B3LYP run on Ba2ZnV2O8 (P2_1/c, No. 14) finished: unit-cell volume = 829.9 Å³, number of atoms in the cell = 52, volume per atom = 15.96 Å³
r2SCAN+U run on BaFe(SO4)2 (P-1) finished: unit-cell volume (12 atoms) = 163.9 Å³
r2SCAN+rVV10 run on LaNiAu2 (Cmcm, No. 63) finished: unit-cell volume = 310.2 Å³, number of formula units Z = 4
PBE+D3(BJ) run on InSbNP (P3m1, No. 156) finished: unit-cell volume = 90.06 Å³, number of formula units Z = 1
SevenNet-0 (machine-learned potential) run on KSrZrBiO6 (F-43m) finished: unit-cell volume (Z = 4) = 597.7 Å³
r²SCAN run on SrB2O2(OH)4 (C2/c, No. 15) finished: unit-cell volume = 462.3 Å³, number of atoms in the cell = 52
GGA-PBEsol run on MgIn (P4/mmm) finished: unit-cell volume = 44.85 Å³, number of formula units Z = 1
MACE-MPA-0 (machine-learned potential) run on Ir4Mn3Al (Im-3m, No. 229) finished: unit-cell volume = 224.5 Å³, number of formula units Z = 2